DFT results

r²SCAN+rVV10 run on Np3K4S8 (space group R-3m) finished: dNN(Np–S) = 2.70 Å, dNN(K–S) = 3.00 Å
r²SCAN+rVV10 run on Na2NpTe3 (space group C2/m) finished: enthalpy of formation = -1.17 eV atom⁻¹
r²SCAN+rVV10 run on CdSmCsSe3 (space group Cmcm) finished: rms vibrational amplitude of Cs in the a direction at 298 K = 0.142 Å, √⟨u_b²⟩ of Cs at 298 K = 0.132 Å, Cs c-axis RMS displacement at 298 K = 0.193 Å, rms vibrational amplitude of Sm in the a direction at 298 K = 0.091 Å, √⟨u_b²⟩ of Sm at 298 K = 0.129 Å, Sm c-axis RMS displacement at 298 K = 0.095 Å
GGA-PBEsol run on ZnPd2Zr (space group P6_3/mmc) (remark: without LO-TO splitting) finished: maximum zone-center phonon frequency (no LO-TO splitting) = 225 1/cm